r²SCAN run on Ag5La6Sb [Immm] finished: La 5d contribution to N(E_F) in states per eV per La atom = 1.39, La 4f contribution to N(E_F) in states per eV per La atom = 0.11, Ag 4d contribution to N(E_F) in states per eV per Ag atom = 0.081, Sb 5s contribution to N(E_F) in states per eV per Sb atom = 0.019, Sb 5p contribution to N(E_F) in states per eV per Sb atom = 0.20
r²SCAN run on GaZn2 [Cmcm] finished: Zn 3d contribution to N(E_F) in states per eV per Zn atom = 0.008, Ga 4s contribution to N(E_F) in states per eV per Ga atom = 0.10, Ga 4p contribution to N(E_F) in states per eV per Ga atom = 0.28
r²SCAN run on GaRh6Ru [P4/mmm] finished: Ru 4d contribution to N(E_F) in states per eV per Ru atom = 1.13, Rh 4d contribution to N(E_F) in states per eV per Rh atom = 0.70, Ga 4s contribution to N(E_F) in states per eV per Ga atom = 0.026, Ga 4p contribution to N(E_F) in states per eV per Ga atom = 0.12
r²SCAN run on CoPrSi [P4/nmm] finished: Pr 5d contribution to N(E_F) in states per eV per Pr atom = 0.39, Co 3d contribution to N(E_F) in states per eV per Co atom = 0.28, Si 3p contribution to N(E_F) in states per eV per Si atom = 0.19
r²SCAN run on AlBa2Si3Zn4 [P-4m2] finished: Ba 5d contribution to N(E_F) in states per eV per Ba atom = 0.27, Zn 3d contribution to N(E_F) in states per eV per Zn atom = 0.012, Al 3p contribution to N(E_F) in states per eV per Al atom = 0.36, Si 3p contribution to N(E_F) in states per eV per Si atom = 0.30
r²SCAN run on TiS [P-6m2] finished: Ti 3d contribution to N(E_F) in states per eV per Ti atom = 0.28, S 3p contribution to N(E_F) in states per eV per S atom = 0.004
r²SCAN run on Ir3Mg2Ti [Cmmm] finished: Ti 3d contribution to N(E_F) in states per eV per Ti atom = 0.27, Ir 5d contribution to N(E_F) in states per eV per Ir atom = 0.21
r²SCAN run on AuGa2Y5 [I4/mcm] finished: Y 4d contribution to N(E_F) in states per eV per Y atom = 0.81, Au 5d contribution to N(E_F) in states per eV per Au atom = 0.045, Ga 4s contribution to N(E_F) in states per eV per Ga atom = 0.014, Ga 4p contribution to N(E_F) in states per eV per Ga atom = 0.19